First-principles data

CrV₃Hf₂ (R-3m) was studied in r2SCAN, where its theoretical density equals 9.46 g/cm^3.
Within r2SCAN, ZrGe2O6 (Pbcn) is found to have a theoretical density of 6.15 g/cm^3, an energy relative to the most stable decomposition products of 30 meV/atom and a cohesive energy of the solid of 5.80 eV atom⁻¹.
CoPt3CuNi3 (C2) was studied in r2SCAN, where its theoretical density equals 14.45 g/cm^3, its average nearest-neighbor distance ⟨dNN⟩ equals 2.549 Å, its lattice parameter a equals 5.251 Å, its lattice constant b equals 14.75 Å, its c lattice constant equals 5.251 Å and its β (conventional cell) equals 92.30 degrees.
glassy SiAlYOxNy (Si:Al:Y = 60:34:6, O:N = 67:33) was studied in a learned potential, where its mass per unit volume equals 2.927 g/cm^3, its number density equals 81.491 atoms/nm³ and its ⟨CN_cation⟩ equals 4.247.
glassy Hf–Si–N–O (18.2 at.% Hf, 18.2 at.% Si, 18.2 at.% N and 45.5 at.% O) was studied in r2SCAN+rVV10 (remark: a learned potential made the glass), where its ρ equals 6.23 g/cm^3.
Ag₃BaF₆ (Cmmm) was studied in r2SCAN, where its theoretical density equals 5.26 g/cm^3, its energy relative to the most stable decomposition products equals 57 meV/atom and its cohesive energy of the solid equals 3.64 eV atom⁻¹.
Bi₃TlO₄Cl₂ (P4/mmm) was studied in r2SCAN+rVV10, where its theoretical density equals 8.31 g/cm^3, its energy relative to the most stable decomposition products equals 1 meV/atom and its cohesive energy of the solid equals 3.78 eV atom⁻¹.
γ-CuBr was studied in r2SCAN, where its theoretical density equals 5.27 g/cm^3, its energy relative to the most stable decomposition products equals 48 meV/atom and its cohesive energy of the solid equals 2.94 eV atom⁻¹. As measured, it has a density of 5.1 g/cm³ and a cohesive energy of 557 kJ/mol, or 2.89 eV per atom (heats of formation).
SbSe (P-3m1) was studied in r2SCAN+D4, where its theoretical density equals 5.90 g/cm^3, its energy relative to the most stable decomposition products equals 23 meV/atom and its D(EF) equals 0.03 per eV per atom.
Within r2SCAN+rVV10, Ru2TaIn (Fm-3m) is found to have a theoretical density of 13.16 g/cm^3, an energy relative to the most stable decomposition products of -100 meV/atom, a cohesive energy of the solid of 6.53 eV atom⁻¹ and a D(EF) of 0.04 per eV per atom.
W₇Ta (P-4m2) was studied in r2SCAN, where its theoretical density equals 18.55 g/cm^3, its average nearest-neighbor distance ⟨dNN⟩ equals 2.613 Å, its lattice parameter a equals 5.084 Å, its c lattice constant equals 5.083 Å, its average distance from Ta to its 12 nearest neighbors equals 2.928 Å and its average distance from W to its 12 nearest neighbors equals 2.900 Å.
Mo₄Nb₄Sr₃K₅O₂₄ (C2) was studied in r2SCAN, where its theoretical density equals 5.26 g/cm^3, its energy relative to the most stable decomposition products equals 7 meV/atom, its cohesive energy of the solid equals 5.82 eV atom⁻¹ and its D(EF) equals 0.15 per eV per atom.
Sn₁₆Cu₄₇Ni (Cm) was studied in r2SCAN, where its theoretical density equals 9.16 g/cm^3, its energy relative to the most stable decomposition products equals 32 meV/atom, its cohesive energy of the solid equals 3.72 eV atom⁻¹ and its D(EF) equals 0.27 per eV per atom.
Within r2SCAN, NiAs-type VP (P63/mmc) is found to have a theoretical density of 4.86 g/cm^3, an energy relative to the most stable decomposition products of -65 meV/atom, a cohesive energy of the solid of 4.95 eV atom⁻¹ and a D(EF) of 0.38 per eV per atom. Experimentally, VP (P63/mmc) has a density of 4.993 g/cm³ (X-ray).
Au₂CuMg (Fm-3m) was studied in r2SCAN, where its theoretical density equals 12.6 g/cm^3.
GaNi₄Fe₂Mn (Amm2) was studied in PBEsol (remark: doubtful), where its theoretical density equals 8.735 g/cm^3.